Formula & Symmetry & Method & Energy above the convex hull [meV atom⁻¹] & Cohesive energy (E_coh) [eV per atom] & Volumetric mass density [g/cm³] & Formation energy per atom including spin-orbit coupling [eV per atom] \\
\hline
sodium lithium mercury fluoride (NaLiHg₂F₆) & #148 & r2SCAN & 35 & 3.04 & 7.11 & -2.148 \\
Rb3CaHg2Cl9 & P-3m1 & r²SCAN+rVV10 & 43 & 3.02 & 3.83 & -1.817 \\